DFT results

Formula	Symmetry	Theory	Result
K3PbSb3	Cm	r2SCAN+rVV10	conventional cell volume (Z = 2) 530.2 Å³
MgZn2Hg2Te5	Imm2	r2SCAN50	conventional cell volume 629.2 Å³; number of formula units Z 2; volume per atom 31.46 Å³
CuSrLiF₆	P312	DFT (r2SCAN)	unit cell volume 117.9 Å³; number of atoms in the cell 9
MgCa₅	P-62m	DFT (r2SCAN)	cell volume (6 atoms) 233.9 Å³